| Formula | Space group | Case | Functional | Result |
|---|---|---|---|---|
| MgSeO₄ | #64 | - | r2SCAN | hole effective mass along the a axis 2.2 m0; hole mass parallel to the c-axis 4.0 m0; m*_h,b 18 m0 |
| β-AgAlO₂ | - | electrons | HSE06 + spin-orbit coupling | Seebeck coefficient at 900 K and a carrier concentration of 1e+18 cm⁻³ -517 μV K⁻¹; Seebeck coefficient at 900 K and a carrier concentration of 1e+19 cm⁻³ -321 μV K⁻¹; Seebeck coefficient at 900 K and a carrier concentration of 1e+20 cm⁻³ -142 μV K⁻¹ |
| CaPb₂O₅ | #15 | - | AK13 | m_e* 0.36 m0 |
| HgVTe₂ | #194 | double counting: fixed, bands: r2scan, kelvin: 600 | r²SCAN+DMFT at 600 K with a fixed double counting | magnetic-ion character at the poorer band edge in DMFT, set to 0 if gapless or if a wide band determines the gap 0.00 % |
| KYGeS₄ | #4 | electrons | HSE06 + spin-orbit coupling | maximum power factor divided by relaxation time at 300 K 10 ×10¹⁰ W/(m K² s); maximum power factor divided by relaxation time at 600 K 18 ×10¹⁰ W/(m K² s); maximum power factor divided by relaxation time at 900 K 23 ×10¹⁰ W/(m K² s) |
| Fe₅Co | #12 | - | r²SCAN + spin-orbit coupling | Co orbital magnetic moment (spin quantization axis along b) 0.063 μB |
| Gd2TiO5 | P21/c | - | r2SCAN | avg. Bader vol. (Gd) 14.6 Å³; avg. Bader vol. (Ti) 8.6 Å³; avg. Bader vol. (O) 15.5 Å³ |
| Sr5Ge2P | I4/mcm | - | r2SCAN | main component V_zz of the EFG tensor at Ge 12.9 ×10²¹ V/m²; η of the EFG at Ge 0.30; Ge NQCC (absolute value) 61.2 MHz; highest NQR transition frequency for Ge 10.1 MHz; main component V_zz of the EFG tensor at P 1.18 ×10²¹ V/m²; η of the EFG at P 0.00 |